DFT results

With HSE06, we obtain for In2Ga4AlAsSb6 (Cm) (remark: doubtful: it includes the strain energy of another functional's geometry) an energy of mixing from Ga6AlAsSb6 and In6AlAsSb6 in the Imm2 structure of 6.262 meV/atom.